First-principles data

compound & symmetry & case & method & result \\
\hline
Al$_4$GaN$_5$ & R$\bar{3}$m & - & GGA-PBEsol & frequency of the lowest Γ-point optical mode (negative values denote imaginary frequencies) 135.1 1/cm; orientationally averaged electronic relative permittivity ε$_r$,∞ 5.623; phonon thermal conductivity κ$_{ph}$ in the plane normal to c at 300 K 26.01 W/(m·K); static refractive index n(0) averaged over directions 2.371; refractive index difference n$_e$ − n$_o$ -0.002 \\
CaMgZn$_2$In & I$\bar{4}$m2 & at the lattice parameters of CaMgZn$_2$Al & GGA-PBEsol & frequency of the lowest Γ-point optical mode (negative values denote imaginary frequencies) 95.47 1/cm \\
Mg$_2$GaPN$_4$ & Pmn2$_1$ & -1.6% (001) biaxial strain & r²SCAN+D3(BJ) & frequency of the lowest Γ-point optical mode (negative values denote imaginary frequencies) 155.7 1/cm; orientationally averaged electronic relative permittivity ε$_r$,∞ 4.299; static refractive index n(0) averaged over directions 2.073 \\
Ga$_4$AlP$_4$Sb & Imm2 & -1% (001) biaxial strain & HSE & frequency of the lowest Γ-point optical mode (negative values denote imaginary frequencies) 67.85 1/cm \\
Cu2ZnGeTe4 & I-42m & +1.5% uniaxial strain along [100] & GGA-PBEsol & frequency of the lowest Γ-point optical mode (negative values denote imaginary frequencies) 51.29 1/cm \\
white tin (tin) & - & +2% (110) biaxial strain & GFN1-xTB (tight binding) & frequency of the lowest Γ-point optical mode (negative values denote imaginary frequencies) -56.12 1/cm \\
AgIn$_3$As$_2$Se$_2$ & P$\bar{4}$m2 & - & GGA-PBEsol & frequency of the lowest Γ-point optical mode (negative values denote imaginary frequencies) 29.87 1/cm; mean phonon thermal conductivity κ$_{ph}$ at a temperature of 300 K 2.569 W/(m·K); phonon thermal conductivity κ$_{ph}$ in the plane normal to c at 300 K 3.018 W/(m·K); average lattice thermal conductivity of the isotopically pure crystal at 300 K 2.575 W/(m·K) \\
Hg$_2$SnSiAs$_4$ & I$\bar{4}$ & - & r²SCAN & frequency of the lowest Γ-point optical mode (negative values denote imaginary frequencies) 24.24 1/cm \\
InSiS$_3$ & P$\bar{3}$1m & +1% biaxial strain parallel to (0001), zero out-of-plane strain & HSE06+D3 & frequency of the lowest Γ-point optical mode (negative values denote imaginary frequencies) 54.35 1/cm \\
eta-AuSn4 & Ccce & +1.6% uniaxial strain along [001], other dimensions held & GGA-PBEsol & frequency of the lowest Γ-point optical mode (negative values denote imaginary frequencies) 30.39 1/cm \\
LuSH & P6$_3$/mmc & - & GGA-PBEsol & frequency of the lowest Γ-point optical mode (negative values denote imaginary frequencies) 95.18 1/cm \\
Al$_8$P$_4$As$_3$Sb & P3m1 & uniaxial strain ε = -1.5% along [11$\bar{2}$0] & GGA-PBEsol & frequency of the lowest Γ-point optical mode (negative values denote imaginary frequencies) 32.46 1/cm \\